Simulation summary

Formula	Symmetry	Method	Result
LiMn(SO4)(OH) (lithium manganese hydroxysulfate)	P2_1/c, No. 14	r2SCAN+U	square root of the a-axis mean-square displacement of H at 298 K 0.135 Å; H rms displacement from equilibrium along b, ⟨u_b²⟩^(1/2), at 298 K 0.157 Å; rms thermal displacement of H atoms parallel to c at 298 K 0.170 Å; square root of the a-axis mean-square displacement of S at 298 K 0.084 Å; S rms displacement from equilibrium along b, ⟨u_b²⟩^(1/2), at 298 K 0.085 Å; rms thermal displacement of S atoms parallel to c at 298 K 0.089 Å
Ca2P2Se6	P2_1/c, No. 14	r2SCAN	square root of the a-axis mean-square displacement of Ca at 298 K 0.131 Å; Ca rms displacement from equilibrium along b, ⟨u_b²⟩^(1/2), at 298 K 0.120 Å; rms thermal displacement of Ca atoms parallel to c at 298 K 0.141 Å; square root of the a-axis mean-square displacement of P at 298 K 0.101 Å; P rms displacement from equilibrium along b, ⟨u_b²⟩^(1/2), at 298 K 0.099 Å; rms thermal displacement of P atoms parallel to c at 298 K 0.103 Å
TaZr2C2	C2/c, No. 15	r2SCAN	square root of the a-axis mean-square displacement of C at 298 K 0.060 Å; C rms displacement from equilibrium along b, ⟨u_b²⟩^(1/2), at 298 K 0.065 Å; rms thermal displacement of C atoms parallel to c at 298 K 0.060 Å
CaCrSi4O10	P4/ncc	r2SCAN+U	rms thermal displacement of Ca atoms parallel to c at 298 K 0.092 Å; Ca RMS displacement ⊥ c at 298 K 0.090 Å; rms thermal displacement of Cr atoms parallel to c at 298 K 0.104 Å; Cr RMS displacement ⊥ c at 298 K 0.068 Å; rms thermal displacement of Si atoms parallel to c at 298 K 0.082 Å; Si RMS displacement ⊥ c at 298 K 0.072 Å
In4Sn3O12	P1	r2SCAN	square root of the a-axis mean-square displacement of In at 298 K 0.071 Å; In rms displacement from equilibrium along b, ⟨u_b²⟩^(1/2), at 298 K 0.069 Å; rms thermal displacement of In atoms parallel to c at 298 K 0.070 Å; square root of the a-axis mean-square displacement of Sn at 298 K 0.060 Å; Sn rms displacement from equilibrium along b, ⟨u_b²⟩^(1/2), at 298 K 0.068 Å; rms thermal displacement of Sn atoms parallel to c at 298 K 0.066 Å
NpP4S12	I4_1/a, No. 88	r2SCAN	rms thermal displacement of Np atoms parallel to c at 298 K 0.092 Å; Np RMS displacement ⊥ c at 298 K 0.134 Å; rms thermal displacement of P atoms parallel to c at 298 K 0.105 Å; P RMS displacement ⊥ c at 298 K 0.146 Å; rms thermal displacement of S atoms parallel to c at 298 K 0.134 Å; S RMS displacement ⊥ c at 298 K 0.171 Å
Ba4Ir3O10	Cmce	r2SCAN	square root of the a-axis mean-square displacement of Ba at 298 K 0.086 Å; Ba rms displacement from equilibrium along b, ⟨u_b²⟩^(1/2), at 298 K 0.078 Å; rms thermal displacement of Ba atoms parallel to c at 298 K 0.097 Å; square root of the a-axis mean-square displacement of Ir at 298 K 0.062 Å; Ir rms displacement from equilibrium along b, ⟨u_b²⟩^(1/2), at 298 K 0.061 Å; rms thermal displacement of Ir atoms parallel to c at 298 K 0.059 Å
VHfCa2O6	P2_1/c, No. 14	r2SCAN+U	square root of the a-axis mean-square displacement of V at 298 K 0.058 Å; V rms displacement from equilibrium along b, ⟨u_b²⟩^(1/2), at 298 K 0.061 Å; rms thermal displacement of V atoms parallel to c at 298 K 0.058 Å; square root of the a-axis mean-square displacement of O at 298 K 0.079 Å; O rms displacement from equilibrium along b, ⟨u_b²⟩^(1/2), at 298 K 0.079 Å; rms thermal displacement of O atoms parallel to c at 298 K 0.080 Å
YBa2S3	C2/m, No. 12	r2SCAN+rVV10	square root of the a-axis mean-square displacement of Ba at 298 K 0.095 Å; Ba rms displacement from equilibrium along b, ⟨u_b²⟩^(1/2), at 298 K 0.094 Å; rms thermal displacement of Ba atoms parallel to c at 298 K 0.094 Å; square root of the a-axis mean-square displacement of Y at 298 K 0.091 Å; Y rms displacement from equilibrium along b, ⟨u_b²⟩^(1/2), at 298 K 0.090 Å; rms thermal displacement of Y atoms parallel to c at 298 K 0.089 Å
Cu2Mg2Sr3As4	P-3m1, No. 164	r2SCAN	rms thermal displacement of Sr atoms parallel to c at 298 K 0.091 Å; Sr RMS displacement ⊥ c at 298 K 0.093 Å; rms thermal displacement of Mg atoms parallel to c at 298 K 0.094 Å; Mg RMS displacement ⊥ c at 298 K 0.095 Å; rms thermal displacement of Cu atoms parallel to c at 298 K 0.104 Å; Cu RMS displacement ⊥ c at 298 K 0.099 Å
ScNaSi2O6	C2/c, No. 15	r2SCAN	square root of the a-axis mean-square displacement of Na at 298 K 0.160 Å; Na rms displacement from equilibrium along b, ⟨u_b²⟩^(1/2), at 298 K 0.106 Å; rms thermal displacement of Na atoms parallel to c at 298 K 0.120 Å; square root of the a-axis mean-square displacement of Sc at 298 K 0.066 Å; Sc rms displacement from equilibrium along b, ⟨u_b²⟩^(1/2), at 298 K 0.066 Å; rms thermal displacement of Sc atoms parallel to c at 298 K 0.066 Å
black dioptase (copper(II) metasilicate)	-	r2SCAN	rms thermal displacement of Cu atoms parallel to c at 298 K 0.077 Å; Cu RMS displacement ⊥ c at 298 K 0.085 Å; rms thermal displacement of Si atoms parallel to c at 298 K 0.074 Å; Si RMS displacement ⊥ c at 298 K 0.073 Å; rms thermal displacement of O atoms parallel to c at 298 K 0.090 Å; O RMS displacement ⊥ c at 298 K 0.096 Å